{"compound": "orthorhombic AlBO₅Ti", "space_group": "Pnnm", "method": "a search for other structures (r2SCAN+U, from learned potentials' guesses)", "ΔE from this crystal to the lowest-energy alternative found by structure search [meV/atom]": 11}